Calculated properties

TaW4MoN6 (P3m1); PET-MAD-S 1.6 (machine-learned potential); unit cell volume 144.6 Å³; number of atoms in the cell 12; volume per atom 12.05 Å³
SrSbO2Cl (Cmcm); DFT (r2SCAN); unit cell volume 376.2 Å³; number of formula units Z 4
Hf2SeTe3 (P3m1); PBE+D3(BJ); unit-cell volume 167.2 Å³; number of formula units Z 1; volume per atom 27.86 Å³
LaY2Al3O9 (P-3m1); DFT (PBE); volume of the unit cell (Z = 1) 158.0 Å³; volume per atom 10.53 Å³
ordered Mg0.25Cd0.25Zn0.5O (Amm2); DFT (PBE); cell volume 224.4 Å³; number of atoms in the cell 16
RbYTe2 (P63/mmc); hybrid DFT (HSE06); unit cell volume (Z = 2) 300.5 Å³
Sr3CaZrO6 (R-3c); DFT (r2SCAN); unit cell volume (hexagonal axes, Z = 6) 1007 Å³
Dy4Ni2InGe4 (C2/m); DFT (PBE); unit-cell volume (22 atoms) 440.7 Å³
Li2MgSi (F-43m); DFT (r2SCAN); cell volume V 256.5 Å³; number of atoms in the cell 16
Ti6AuAs2 (P-62m); DFT-LDA; conventional cell volume (Z = 1) 141.8 Å³
Ba4Ni (Fdd2); DFT (r2SCAN); unit cell volume 2073 Å³; number of formula units Z 8
Sr3Sc3Ge2NbO14 (P321); MACE-MPA-0 (machine-learned potential); cell volume V (23 atoms) 340.0 Å³